DFT results

[r²SCAN] VCoGa (space group P-62m): volume of the unit cell (Z = 3) = 110.7 Å³, volume per atom = 12.30 Å³
[GGA-PBEsol] IrBiSe (space group P213): volume of the unit cell (12 atoms) = 249.7 Å³
[HSE12s] Ba2Bi2O2Te2S (space group C2/m): volume of the unit cell = 510.5 Å³, number of atoms in the cell = 18
[r2SCAN+SOC] ordered Cs0.5Rb0.5Br2 (space group C2/m): volume of the unit cell (24 atoms) = 1062 Å³, volume per atom = 44.24 Å³
[MACE-MPA-0 (machine-learned potential)] Mg4HgSeTe4 (space group I-4): volume of the unit cell = 667.6 Å³, number of formula units Z = 2
[SevenNet-l3i5 (machine-learned potential)] SrPbHfTiO6 (space group Pmm2): volume of the unit cell = 136.4 Å³, number of atoms in the cell = 10
[GGA-PBE] Ca2HfSnO6 (space group P4/mmm): volume of the unit cell (Z = 1) = 136.4 Å³
[r²SCAN] Ag2AlTe3 (space group Cc): volume of the unit cell (24 atoms) = 740.9 Å³
[r2SCAN+rVV10] Ag2MgGeTe4 (space group I-4): volume of the unit cell (16 atoms) = 503.0 Å³
[r²SCAN] RaNiMn2O6 (space group P-31m): volume of the unit cell = 136.6 Å³, number of formula units Z = 1, volume per atom = 13.66 Å³
[HSE] Cs2GeTe3 (space group C2/m): volume of the unit cell (Z = 4) = 1159 Å³
[r2SCAN+rVV10] LaPtSb (space group P6_3/mmc): volume of the unit cell (Z = 4) = 301.6 Å³